Computed values

delta-TaNO by PBEsol on HSE06 bands with spin–orbit coupling -> hole mobility within the (001) plane at 300 K 127.7 cm² V⁻¹ s⁻¹, hole mobility parallel to c at T = 300 K 59.96 cm² V⁻¹ s⁻¹, mean μp within the strained plane at T = 300 K 127.7 cm² V⁻¹ s⁻¹, hole drift mobility perpendicular to the plane of strain (T = 300 K) 59.96 cm² V⁻¹ s⁻¹
Sr5ZnO6 (space group C2/m) by MACE-MPA-0 (machine-learned potential) -> compression modulus 72 GPa
HfZr4 (space group No. 74) by DFT-r2SCAN -> elastic stiffness constant C44 22.7 GPa, elastic stiffness constant C55 49.8 GPa, elastic stiffness constant C66 56.2 GPa
amorphous Al40O60 by DFT-r2SCAN (remark: a learned potential made the glass) -> static dielectric constant 7.95, high-frequency dielectric constant 2.79
RbEuCl3 (space group Pnma) by r2SCAN+rVV10 -> distance to the convex hull 38 meV per atom, atomization energy per atom 4.03 eV per atom, mass density 3.56 g/cm³
Ba2In7Sn (space group No. 115), at 2 GPa by DFT-PBEsol -> atomic volume 28.2 Å³ per atom
NiAl in contact with 4H-SiC (0001) by r2SCAN with HSE06 band edges (remark: this method failed its lab check) -> n-type barrier height 1.27 eV, p-type barrier height 1.87 eV; vs measured: NiAl on SiC (6H): Schottky barrier for holes 1.37 eV (p-type, I-V)
TaMnB4 (space group No. 191) by DFT-r2SCAN -> density of states at the Fermi level with spin-orbit coupling 0.28 per eV per atom, atomization energy per atom with SOC 6.43 eV per atom
(11-1)-oriented Lu5Ru2O12 surface (space group No. 12), Lu-terminated, with 2 O beneath by DFT-r2SCAN -> scalar surface stress ½ Tr f (positive if tensile) 2.0 N/m
TiO2 (100) (P4_2/mnm) deposited on Gd2O3 (110) (Ia-3) by r2SCAN+rVV10 -> work of separation 1.16 J/m^2, shortest film–substrate distance 1.75 angstrom, interface dipole potential 2.41 eV
Hf2NiPtCu2Al2 (space group No. 115) by DFT-r2SCAN -> Hf 5d electron count per atom (filled states) 3.3, EF-referenced center of mass of the occupied Hf 5d partial DOS -2.94 eV, Ni 3d electron count per atom (filled states) 8.8, EF-referenced center of mass of the occupied Ni 3d partial DOS -2.13 eV, Pt 5d electron count per atom (filled states) 8.9, EF-referenced center of mass of the occupied Pt 5d partial DOS -4.27 eV
LaAu4Ge2 (space group No. 65) by DFT-r2SCAN -> mass density 12.7 g/cm³
Ba2CeThN4 (space group No. 10) by r2SCAN shifted to the HSE06 gap -> calculated absorption threshold measured from the band-gap energy 0.35 eV, optical absorption edge at 10 μm⁻¹ (direct transitions only) 1.89 eV, linear absorption coefficient (direct transitions, 589 nm) 12 per μm, photovoltaic efficiency limit of a 0.5 μm film from direct optical transitions 23.3 %
Na2HgO2 (space group No. 139), point defect H_i by r2SCAN with HSE06 band edges (remark: further charges may be stable) -> number of unpaired electrons in the +1 charge state 0.00, number of unpaired electrons in the 0 charge state 1
Ta9N8 (space group No. 187) by DFT-r2SCAN -> mass density 14.92 g/cm³, formation energy ΔEcp relative to the most competing phases 182 meV per atom, atomization energy per atom 7.59 eV per atom, total density of states (TDOS) at EF 0.38 per eV per atom
YZrRuIr (space group No. 99) by DFT-r2SCAN -> imaginary part of the dielectric constant due to interband transitions at 3 eV 14, imaginary part of the dielectric constant due to interband transitions at 5 eV 11
Li6CrI8 (space group No. 139) by r2SCAN+U+rVV10 -> magnetization M 0.27 μB/atom
Ba2In2O5 (space group Ima2), interstitial O, in the growth that favours it most by r2SCAN with HSE06 band edges (remark: further charges may be stable) -> defect formation energy E^f for a mid-gap Fermi level 0.74 eV
InAs3O9 (space group Cc) by DFT-r2SCAN -> highest longitudinal piezoelectric constant e 0.28 C m⁻², maximum longitudinal piezoelectric strain coefficient 7.6 pC/N, largest shear piezoelectric strain coefficient 11.4 pC/N, absolute value of the hydrostatic piezoelectric charge coefficient 3.6 pC/N, maximum longitudinal piezoelectric voltage coefficient g33* 132 mV m/N, highest electromechanical coupling constant K² (thickness mode) 2.7 %
Y3CuAg2Sn3 (space group No. 189) by DFT-r2SCAN -> ΔEf -0.55 eV per atom
MoFeAs2 (space group No. 26) by DFT-r2SCAN -> molybdenum electric field gradient (Vzz) 5.48 ×10²¹ V/m², asymmetry parameter η of the Mo EFG tensor 0.81, unsigned quadrupole coupling constant (QCC) of Mo 2.92 MHz, highest zero-field quadrupole resonance frequency of the Mo nuclei 0.796 MHz, iron electric field gradient (Vzz) -3.81 ×10²¹ V/m², asymmetry parameter η of the Fe EFG tensor 0.68
Mn2Co4SiGe (space group P4/mmm), 1 + 1 superlattice by RPA@PBEsol (remark: doubtful: it includes the strain energy of another functional's geometry) -> ΔEf -0.31 eV per atom
Fm-3m Ni(100) on I41md NbP(001) by r2SCAN+rVV10 -> work of separation 4.97 J/m^2
NbO2 (space group No. 194) by r2SCAN+D3(BJ) -> ΔEf -2.42 eV per atom; vs measured: NbO2 (I41/a): formation enthalpy -796.2 kJ/mol (298 K)
KIn2F8 (space group No. 12) by r2SCAN shifted to the HSE06 gap -> optical absorption edge at 1 μm⁻¹ (direct transitions only) 3.35 eV, calculated absorption threshold measured from the band-gap energy 0.10 eV, optical absorption edge at 10 μm⁻¹ (direct transitions only) 3.65 eV, linear absorption coefficient (direct transitions, 589 nm) 0.00 per μm, photovoltaic efficiency limit of a 0.5 μm film from direct optical transitions 2.0 %
Ge4SSeTe2 (space group Pm) by DFT (LDA) -> hole eff. mass (directional harmonic avg.) 0.358 mₑ
Y3In2Te6 (space group C2/m) by r2SCAN+rVV10 -> CIELAB lightness 65, a* 3, CIE 1976 b* coordinate -12, chroma in the CIE L*a*b* colour space 12
NbMo3CN3 (space group No. 156), +1.6% biaxial strain in the (0001) plane by DFT-r2SCAN -> strain along the (0001) plane normal -0.912 %
Ge3SiO8 (space group No. 154), point defect Al_Si by r2SCAN with HSE06 band edges (remark: further charges may be stable) -> acceptor level (0/1-) above Ev 2.24 eV, acceptor level (0/1-) below Ec 3.61 eV
YNb4N6 (space group No. 63) by DFT-r2SCAN -> optical absorption per unit volume of a small spherical particle in water between 400 and 700 nm 19 μm²/μm³, optical absorption per unit volume of a small spherical particle in water between 700 and 1350 nm 3.3 μm²/μm³
RbHg3F9 (space group No. 191) by DFT-r2SCAN -> unscreened Drude ħω_p 2.81 eV, minimum principal-axis bare plasma energy ħω_p,min 2.35 eV, lowest-energy plasmon 2.45 eV, transparency bandwidth above the plasmon resonance 2.28 eV, absorptance averaged over the solar spectrum in the opaque limit 51 %, fraction of daylight transmitted by a 10-nm-thick film 97 %
Hf2PSe2 (space group No. 166) by DFT-r2SCAN -> ρa(300 K) 36 μΩ-cm, c-axis resistivity at 300 K 450 μΩ-cm